Calculations on ZnIn2Se3S in P1 with r2SCAN+SOC yield a undoped conductivity over relaxation time (900 K) of 0.00041 ×10¹⁸ per Ω m s.